Computed values

PmPd4Hg [F-43m, cubic] | r2SCAN, quasi-harmonic to first order, at constant pressure, with the electrons' part, if any | heat capacity at constant pressure at 300 K by r2SCAN 150.6 J/(mol K)